La in place of Ni at the interface of NiSi(100) on Si(111), 1.3×10¹⁴ per cm²; HSE (remark: another sort of site lies lower; an idealized interface; the same calculation in r2SCAN failed its lab check); shift of the electron barrier (doped less clean) -0.09 eV
Mo(110) contact on 4H-SiC(0001) with Si replaced by As at the interface, 1.22×10¹⁴ cm⁻²; r²SCAN (remark: a lone dopant may differ; an idealized interface; this method failed its lab check on Si and Ge); shift of the electron barrier (doped less clean) -0.05 eV
Sn in place of Ge at the interface of NiGe(212) on Ge(001), 1.55×10¹⁴ per cm²; HSE (remark: a coarse k-mesh; an idealized interface; the same calculation in r2SCAN failed its lab check); shift of the electron barrier (doped less clean) -0.03 eV
interfacial nitrogen impurity on silicon lattice sites, NiSi(001) on Si(001), 1.12×10¹⁴ cm⁻²; r²SCAN (remark: another sort of site lies lower; a nearly equal site gives another shift; an idealized interface; this method failed its lab check); shift of the electron barrier (doped less clean) -0.09 eV
Te-for-Si substitution at the C49-TiSi2(131)//Si(111) interface, 1.3×10¹⁴ cm⁻²; r²SCAN (remark: an idealized interface; this method failed its lab check); shift of the electron barrier (doped less clean) -0.37 eV
O_i at the ZrSi2(010)/Si(001) interface, 0.42×10¹⁴ cm⁻²; r²SCAN (remark: an idealized interface; this method failed its lab check); shift of the electron barrier (doped less clean) -0.01 eV
cobalt substitution for titanium at the Ti5Si3(0001)/Si(111) interface, 1.95×10¹⁴ cm⁻²; r²SCAN (remark: another sort of site lies lower; a nearly equal site gives another shift; an idealized interface; this method failed its lab check); shift of the electron barrier (doped less clean) -0.09 eV